Simulation summary

compound, theory, formation enthalpy [eV per atom]
NASICON-type AgSn2P3O12, r2SCAN, -2.07